Calculated properties

Crystal	Space group	System	Method	Result
ScZr2P	Cmcm	(001) surface, 12.5 Å film	MS-PBEl	WF 3.16 eV
Ba2Ag(BO3)2	No. 12	-	r²SCAN and HSE06	static k value 10.2